{"formula": "WAl4", "sg": "Cm", "xc": "RPBE", "net moment [μB/formula unit]": 0.00}
{"formula": "YbFeB₄", "sg": "Pbam, No. 55", "xc": "DFT (r2SCAN)", "magnetic moment [μB/formula unit]": 0.00}
{"formula": "AlPSeS₃", "sg": "P4̄, No. 81", "xc": "HSE06+D3", "magnetic moment [μB per formula unit]": 0.00}
{"formula": "thorium monoselenide", "sg": "P6₃/mmc, No. 194", "xc": "DFT (r2SCAN)", "net moment per formula unit [μB]": 0.00}